Calculated properties

Q: What does r2SCAN give for Mg₄H(BH₄)₇ [No. 8]?
A: The volume is 15 Å³ per atom.